We ran r²SCAN+rVV10 on the mullite-type Bi2Al4O9(010)/cubic Cu3NbS4(110) interface and found that its closest atomic contact across the interface is 1.88 angstrom.
We ran strained cells' stresses (r²SCAN) on chalcopyrite InLiTe2 and found that its longitudinal (P-wave) modulus fed into AMSET is 42 GPa.
When C14H18ClN3O4 (space group P-1) is calculated with r²SCAN+rVV10, the electron effective mass me* along the a direction is 11 m_e.
When GaPd4Y5 (space group P4/mmm) is calculated with r²SCAN, the spectral width of the indefinite-permittivity range is 0.00 eV and the average imaginary part of the interband relative permittivity (800–2500 nm) is 28.
We ran r²SCAN on the (10-11) surface of Ca2Ir3O8 (space group R-3m) (ending in O over O and 2 Ir) and found that its vacuum work function is 5.29 eV.
When W7ZrCa23PoO48 (space group P-1) is calculated with r²SCAN, the bulk modulus B is 132 GPa.
We ran r²SCAN on SnGaMg5 (space group P4/mmm) and found that its ε2^inter(3 eV) is 15 and its ε2^inter(5 eV) is 2.1.
We ran r²SCAN+rVV10 on FeK6S4 (space group P6_3mc) and found that its computed electronic band gap is 0.49 eV.
When ZrNiSi2 (space group Immm) is calculated with r²SCAN, the DOS(EF) is 0.28 per eV per atom.
When the (110) face of NiFe3 (space group P4/mmm) is calculated with r²SCAN, the surface energy is 2.58 J/m^2.
We ran SCAN on C12H10Cl2HgN2O4 (space group P-1) and found that its computed electronic band gap is 2.69 eV.
We ran r²SCAN on RhPdAgO4 (space group Imma) (at a temperature of 300 K) and found that its lattice thermal conductivity is 6.5 W/(m K), its lattice contribution to thermal conductivity in the isotopically pure limit is 6.6 W/(m K), its lattice thermal conductivity at a grain size of 100 nm is 4.9 W/(m K), its thermal diffusivity α (lattice only) is 2.5 mm²/s, its constant-volume heat capacity is 2.58 MJ/(m³ K) and its heat-capacity-weighted relative anharmonic linewidth (% of phonon frequency) is 1.4.
When Ta2HfBaO8 (space group P-3m1) is calculated with optPBE-vdW, the formation enthalpy is -3.25 eV/atom.
When Gd2Ni2O5 (space group P21/c) is calculated with r²SCAN+U, the atomic volume is 12.6 Å^3/atom.
When Cu2Pd9Sc (space group P4/mmm) is calculated with r²SCAN, the DOS(EF) is 0.85 per eV per atom.
We ran r²SCAN+rVV10 with HSE06 band edges on orthorhombic GeF2(011) covered by tetragonal InGaSb2(100) [zincblende (110)] and found that its band offset VBM(InGaSb2) − VBM(GeF2) is 2.95 eV and its band offset CBM(InGaSb2) − CBM(GeF2) is -2.08 eV.